rhombohedral Al2 As2 O7 Sr1 in R32, No. 155 | r2SCAN | unit cell volume (hexagonal axes, Z = 3) 553.3 Å³
α-GeTe in R3m, No. 160 | SCAN | unit cell volume (hexagonal axes, Z = 3) 158.4 Å³
HgCdAl4Te8 in C2 | r2SCAN+rVV10 | unit cell volume 896.0 Å³ | number of atoms in the cell 28
tetragonal Cu1 Pt4 Sn3 Sr2 in P-4m2, No. 115 | r2SCAN | unit cell volume (10 atoms) 221.3 Å³
Sr3PdGa3Ge2 in P-62m | r2SCAN | unit cell volume 207.4 Å³ | number of formula units Z 1
UWO5 in P2221 | r2SCAN+U | unit cell volume (Z = 2) 196.3 Å³ | volume per atom 14.02 Å³
BaSeF in C2/m | r2SCAN+rVV10 | unit cell volume (12 atoms) 293.2 Å³ | volume per atom 24.43 Å³
FeNi2Ga in P4/mmm | SevenNet-l3i5 (machine-learned potential) | unit cell volume 47.45 Å³ | number of atoms in the cell 4
tetragonal B1 Ga3 P4 in P-4m2, No. 115 | LDA | unit cell volume (8 atoms) 138.9 Å³
cubic Nb3 Zr1 in Pm-3n, No. 223 | r2SCAN | unit cell volume (Z = 2) 155.9 Å³
rhombohedral Cd1 Mg3 S3 Se1 in R3m, No. 160 | SevenNet-0 (machine-learned potential) | unit cell volume (hexagonal axes) 595.5 Å³ | number of formula units Z 3
tetragonal Al2 Gd3 in P42/mnm, No. 136 | r2SCAN | unit cell volume 530.6 Å³ | number of atoms in the cell 20
chalcopyrite-type CuPN2 | PET-OMat-S (machine-learned potential) | unit cell volume 156.2 Å³ | number of atoms in the cell 16 | volume per atom 9.759 Å³
MnOF2 in Cc | r2SCAN | unit cell volume (Z = 4) 167.0 Å³
orthorhombic B5 Be1 Ta3 in Amm2, No. 38 | r2SCAN | unit cell volume 168.1 Å³ | number of atoms in the cell 18
Cd4SSe3 in Cmmm | PET-OMat-S (machine-learned potential) | unit cell volume (16 atoms) 368.6 Å³ | volume per atom 23.04 Å³
orthorhombic Co6 Ni1 Ti5 in Immm, No. 71 | EAM (force field) (remark: doubtful: it relaxed to a cell whose proportions differ from the given one's by over 8%) | unit cell volume 328.0 Å³ | number of formula units Z 2
orthorhombic C1 Si1 in Pbam, No. 55 | r2SCAN | unit cell volume 168.5 Å³ | number of atoms in the cell 16
Ca2AuN in Cmcm | PBEsol | unit cell volume (16 atoms) 305.8 Å³
monoclinic Ga2 Se5 in C2, No. 5 | r2SCAN | unit cell volume (Z = 2) 377.2 Å³
ZrCo3B in Pm-3m | r2SCAN | unit cell volume (5 atoms) 56.57 Å³
ScAsS3Se in P1 | r2SCAN | unit cell volume (6 atoms) 150.7 Å³
monoclinic Gd2 O5 V1 in P21/c, No. 14 | r2SCAN+U | unit cell volume 377.9 Å³ | number of atoms in the cell 32
cubic Ge1 Rh2 Ti1 in Fm-3m, No. 225 | PBEsol | unit cell volume (Z = 4) 226.0 Å³ | volume per atom 14.12 Å³